Calculated properties

| Compound | Symmetry | Case | Functional | Remark | Result |
|---|---|---|---|---|---|
| La4Pt2In5 | #10 | - | DFT-r2SCAN | - | Fermi-level DOS including spin-orbit effects 0.70 per eV per atom |
| Rh2MnSi | #123 | - | DFT-r2SCAN | - | D(EF) 0.34 per eV per atom |
| Pd5Ga2Al | Pbam | - | DFT-r2SCAN | - | palladium 4d occupation number per atom 9.3; centre of gravity of the occupied Pd 4d states with respect to the Fermi energy -3.55 eV; gallium 4s occupation number per atom 1.1; centre of gravity of the occupied Ga 4s states with respect to the Fermi energy -7.27 eV; gallium 4p occupation number per atom 2.1; centre of gravity of the occupied Ga 4p states with respect to the Fermi energy -4.23 eV |
| Al28.57Mg14.29O57.14 glass | - | C_i | DFT-HSE06 | this method failed its lab check; a learned potential made the glass | standard deviation of the (+3/+2) charge transition level above the VBM across sites 0.41 eV; standard deviation of the (+2/+1) charge transition level above the VBM across sites 0.35 eV; standard deviation of the (+1/0) charge transition level above the VBM across sites 0.54 eV; standard deviation of the (0/-1) charge transition level above the VBM across sites 0.24 eV; standard deviation of the (-1/-2) charge transition level above the VBM across sites 0.65 eV; standard deviation of the (-2/-3) charge transition level above the VBM across sites 0.54 eV |
| Co3ZnAl2 | #123 | - | DFT-r2SCAN | - | hyperbolic bandwidth 0.00 eV; ⟨ε2^inter⟩ (800–2500 nm) 25 |
| La5PdGa2 | Pbam | - | DFT-r2SCAN | - | bare plasma frequency ωpl 1.88 eV; root-mean-square Fermi velocity 1.96 ×10⁵ m/s; ρ0 × λ 29.6 ×10⁻¹⁶ Ω m²; plasma frequency along the direction where it is lowest 1.53 eV; maximum plasma frequency 2.16 eV; ρλ product along the best axis 22.2 ×10⁻¹⁶ Ω m² |
| 4H-silicon carbide | - | substitutional vanadium impurity at the Si site, site 2a at 0 0 0, in the growth that favours it most | r²SCAN with HSE06 band edges | - | formation energy with the Fermi level at midgap 2.74 eV |
| MgAu6Ge | #123 | - | DFT-r2SCAN | - | ⟨ε2^inter⟩ (800–2500 nm) 61 |
| Y3ScO6 | #148 | Zr_Y | r²SCAN with HSE06 band edges | further charges may be stable | number of unpaired electrons (q = +1) 0.00; number of unpaired electrons (q = 0) 1 |
| TiV3O9 | #9 | - | r²SCAN+U | - | conduction-band density-of-states effective mass 0.72 m0; effective conduction band density of states (300 K) 1.5e+19 cm⁻³; energy distance to the next-lowest conduction band with the same spin orientation 0.54 eV; energy of the opposite-spin conduction band minimum above the CBM 0.28 eV; hole effective mass 6.3 m0; valence-band density-of-states effective mass 6.0 m0 |
| BaSrZnP2 | #36 | - | PBE0 | without LO-TO splitting | highest optical phonon frequency at Γ 278 cm^-1 |
| ZrV2N | #65 | at 10 GPa | MGGAC | - | calculated band gap 0.0 eV |